| Formula | Symmetry | Method | Plasma energy [eV] | Root-mean-square Fermi velocity [×10⁵ m/s] | λ × ρ0 [×10⁻¹⁶ Ω m²] | Minimum plasma frequency [eV] | Plasma frequency along the direction where it is highest [eV] | Resistivity scaling figure of merit ρλ for the best axis [×10⁻¹⁶ Ω m²] |
|---|---|---|---|---|---|---|---|---|
| monoclinic Ba2IrZn2 | No. 12 | DFT-r2SCAN | 2.45 | 3.60 | 33.1 | 2.19 | 2.71 | 28.2 |